DFT results

rhombohedral lanthanum silver magnesium selenide (LaAgMgSe₃) [R3m] by r2SCAN+rVV10 => density 5.09 g/cm³, energy above competing phases 72 meV/atom, cohesive energy 4.33 eV/atom